First-principles data

We ran DFT (r2SCAN) on the (0001) surface plane of Be2MgN2 in #164 and found that its surface energy is 1.43 J/m2.
We ran DFT (r2SCAN) on TaNbIr10 in C2/m and found that its computed band gap is 0.00 eV.
When SrMg2Sb2 in P-3m1 is calculated with r2SCAN with spin–orbit coupling (remark: The undoped crystal's own electrons and holes change the coefficient by 10 μV/K or more up to 10¹⁸ per cm³ at 900 K, and the second set's often at heavier doping and lower temperature too. Those values hang on the gap, and on giving electrons and holes the same relaxation time. r2SCAN usually makes a gap too narrow. HSE06 gives these bands a gap of 1.27 eV), the undoped conductivity over relaxation time (600 K) is 0.00014 ×10¹⁸ per Ω m s and the undoped conductivity over relaxation time (900 K) is 0.010 ×10¹⁸ per Ω m s.
We ran DFT (r2SCAN) on Li3PTe4 in #215 and found that its formation energy is -0.57 eV/atom.